LiNi₂N in P4/mmm, tetragonal / r²SCAN / cell volume V (Z = 1): 53.08 Å³